r2SCAN with HSE06 band edges gives a Pb vacancy in octalithium plumbate (Li8PbO6) (space group R-3, rhombohedral) (remark: further charges may be stable) a (3−/4−) defect level above the top of the valence band of 3.08 eV and a (3−/4−) defect level below the bottom of the conduction band of 1.01 eV.
DD-RSH-CAM gives a S vacancy in Ag2GeHgS4 (space group I-42m, tetragonal) a (2+/0) defect level above the top of the valence band of 0.95 eV and a (2+/0) defect level below the bottom of the conduction band of 0.61 eV.
r2SCAN with HSE06 band edges predicts that the F self-interstitial in 4M-yttrium fluoroselenide (remark: further charges may be stable) has a (+/−) defect level above the top of the valence band of 0.72 eV and a (+/−) defect level below the bottom of the conduction band of 2.33 eV.
HSE06 predicts that vanadium replacing Na in NaRbS (space group P4/nmm, tetragonal) (remark: further charges may be stable) has a (2+/+) defect level above the top of the valence band of 1.59 eV, a (2+/+) defect level below the bottom of the conduction band of 1.88 eV, a (+/0) defect level above the top of the valence band of 3.23 eV and a (+/0) defect level below the bottom of the conduction band of 0.24 eV.
HSE06 gives La replacing Ba in NiAs-type barium oxide (remark: further charges may be stable) a (+/0) defect level above the top of the valence band of 3.79 eV and a (+/0) defect level below the bottom of the conduction band of 0.02 eV.
DD-RSH-CAM gives Li replacing Mg in sodalite-type Mg4N12P6S a (0/−) defect level above the top of the valence band of 1.88 eV and a (0/−) defect level below the bottom of the conduction band of 5.68 eV.
HSE06 gives N on the O site in Ag3NO3Se (space group R3c, rhombohedral) a (0/−) defect level above the top of the valence band of 0.90 eV and a (0/−) defect level below the bottom of the conduction band of 0.95 eV.
r2SCAN+rVV10 with HSE06 band edges predicts that C on P's site in Sr2ZnP2 (space group Ibam) has a (2+/0) defect level above the top of the valence band of 0.08 eV, a (2+/0) defect level below the bottom of the conduction band of 1.32 eV, a (0/−) defect level above the top of the valence band of 0.80 eV and a (0/−) defect level below the bottom of the conduction band of 0.60 eV.
HSE06 gives the Se self-interstitial in Mg3SSe2 (space group Cc, monoclinic) a (2+/0) defect level above the top of the valence band of 0.89 eV and a (2+/0) defect level below the bottom of the conduction band of 2.96 eV.
r2SCAN with HSE06 band edges gives Zn replacing Li in Li2Mg2O12S3 (space group Pbcn, orthorhombic) (remark: further charges may be stable) a (+/−) defect level above the top of the valence band of 5.23 eV and a (+/−) defect level below the bottom of the conduction band of 2.53 eV.
r2SCAN with HSE06 band edges gives As replacing Ge in GeI6K2O18 (space group R-3, rhombohedral) a (+/−) defect level above the top of the valence band of 2.98 eV and a (+/−) defect level below the bottom of the conduction band of 1.55 eV.
DD-RSH-CAM predicts that Si replacing Al in titanite-type AlCaO5Ta (remark: further charges may be stable) has a (+/0) defect level above the top of the valence band of 6.20 eV and a (+/0) defect level below the bottom of the conduction band of 1.06 eV.
r2SCAN+rVV10 with HSE06 band edges gives As vacancy in Sn2As2Te5 (space group P-3m1) (remark: Its formation energy is below zero at every Fermi level, so either the crystal takes up this defect in bulk, or a competing phase that would limit it isn't listed) a (0/−) defect level above the top of the valence band of 0.00 eV, a (0/−) defect level below the bottom of the conduction band of 0.29 eV, a (−/2−) defect level above the top of the valence band of 0.00 eV, a (−/2−) defect level below the bottom of the conduction band of 0.29 eV, a (2−/3−) defect level above the top of the valence band of 0.01 eV and a (2−/3−) defect level below the bottom of the conduction band of 0.28 eV.
HSE06 gives W replacing Nb in Nb2O15P4 (space group P2_1, monoclinic) (position 2a, x/a = 0.22, y/b = 0.98, z/c = 0.9) (remark: further charges may be stable) a (+/0) defect level above the top of the valence band of 3.32 eV and a (+/0) defect level below the bottom of the conduction band of 2.02 eV.
HSE06 gives N replacing O in ilmenite-type magnesium metastannate a (3+/2+) defect level above the top of the valence band of 1.39 eV, a (3+/2+) defect level below the bottom of the conduction band of 3.12 eV, a (0/−) defect level above the top of the valence band of 2.77 eV and a (0/−) defect level below the bottom of the conduction band of 1.75 eV.
PBE0 gives a complex of P replacing Si and Ti replacing Hf in hafnon (hafnium silicate) a (+/0) defect level above the top of the valence band of 3.74 eV, a (0/−) defect level above the top of the valence band of 6.30 eV, a (−/2−) defect level above the top of the valence band of 6.36 eV and a (2−/3−) defect level above the top of the valence band of 6.81 eV.
r2SCAN with HSE06 band edges gives Ce on Au's site in AuAsO4 (space group C2/c) (remark: further charges may be stable) a (+/0) defect level above the top of the valence band of 2.27 eV, a (+/0) defect level below the bottom of the conduction band of 1.45 eV, a (0/2−) defect level above the top of the valence band of 3.26 eV and a (0/2−) defect level below the bottom of the conduction band of 0.45 eV.
PBE0 predicts that a complex of C replacing Al and an O vacancy in alpha-alumina (remark: C_Al–v_O(-2) can rearrange into a lower defect; C_Al–v_O(-4) can rearrange into a lower defect; C_Al–v_O(-4) may not be converged; C_Al–v_O can rearrange into a lower defect; the host may rearrange around C_Al–v_O(-4)) has a (2−/4−) defect level above the top of the valence band of 7.31 eV.
r2SCAN gives a complex of Sn replacing Ga and a Ga vacancy in monoclinic gallium oxide (remark: Sn_Ga–v_Ga(+2) can rearrange into a lower defect; the host may rearrange around Sn_Ga–v_Ga(+2); Sn_Ga–v_Ga can rearrange into a lower defect) a (2+/0) defect level above the top of the valence band of 0.33 eV.
HSE06 gives a Te vacancy in Mg4Se3Te (space group R3m, rhombohedral) (remark: further charges may be stable) a (2+/0) defect level above the top of the valence band of 0.93 eV and a (2+/0) defect level below the bottom of the conduction band of 1.53 eV.
HSE06 predicts that a Ho vacancy in Ho3S6Tb (space group P2_1/m, monoclinic) (2e (0.16, 0.25, 0.58)) (remark: 4f levels left out) has a (+/−) defect level above the top of the valence band of 0.87 eV, a (+/−) defect level below the bottom of the conduction band of 1.03 eV, a (−/3−) defect level above the top of the valence band of 1.16 eV and a (−/3−) defect level below the bottom of the conduction band of 0.73 eV.
r2SCAN with HSE06 band edges predicts that In replacing Cd in CdGeO5Pt (space group C2/c, monoclinic) (remark: further charges may be stable) has a (+/0) defect level above the top of the valence band of 1.82 eV and a (+/0) defect level below the bottom of the conduction band of 0.55 eV.
HSE06 gives a complex of Be replacing B and Mg replacing B in h-boron nitride (remark: Be_B–Mg_B(+2) can rearrange into a lower defect; the host may rearrange around Be_B–Mg_B(+1)) a (2+/+) defect level above the top of the valence band of 0.23 eV and a (2+/+) defect level below the bottom of the conduction band of 5.32 eV.
HSE06 predicts that a vanadium vacancy in tetragonal scheelite bismuth vanadate has a (2+/−) defect level above the top of the valence band of 1.43 eV, a (2+/−) defect level below the bottom of the conduction band of 1.86 eV, a (−/5−) defect level above the top of the valence band of 1.57 eV and a (−/5−) defect level below the bottom of the conduction band of 1.71 eV.